1. monoclinic ZrTiI₈ (P2, monoclinic): DFT-LDA cell volume V 358.4 Å³, number of formula units Z 1
2. cubic SrPd₃O₄ (Pm3̄n, cubic): r2SCAN meta-GGA volume of the unit cell (16 atoms) 199.7 Å³
3. rhombohedral Ni₃Cd₄ (R3̄m, rhombohedral): MACE-MPA-0 (machine-learned potential) cell volume (hexagonal axes, 21 atoms) 397.2 Å³, volume per atom 18.91 Å³
4. monoclinic MgV₂O₆ (C2/m, monoclinic): PET-MAD-S 1.6 (machine-learned potential) volume of the unit cell 238.5 Å³, number of formula units Z 2